Simulation summary

crystal  symmetry  method  result
Th2LaO4N  R3m  r2SCAN meta-GGA  conventional cell volume (hexagonal axes, 24 atoms) 378.5 Å³
face-centered cubic Ir  -  PET-OMAD-S (machine-learned potential)  conventional cell volume (4 atoms) 56.14 Å³; volume per atom 14.03 Å³
ScPtTmO5  P-1  r2SCAN meta-GGA  unit-cell volume 375.7 Å³; number of atoms in the cell 32
GeSc2SeTe3  Imm2  AM05  unit cell volume (14 atoms) 375.7 Å³